{"compound": "Au2AsPO8", "space_group": "No. 5", "system": "uniaxial strain ∥ [010]: +3.6%, transverse dimensions constant", "method": "mBJ", "calculated bandgap [eV]": 2.91}
{"compound": "Ga4Co4Ca3", "space_group": "No. 217", "method": "r2SCAN", "calculated bandgap [eV]": 0.00}
{"compound": "C3H12AlN", "space_group": "No. 160", "method": "r²SCAN+D3(BJ)", "calculated bandgap [eV]": 5.91}
{"compound": "SnZnPt2Ba", "space_group": "No. 119", "method": "HSE06", "calculated bandgap [eV]": 0.00}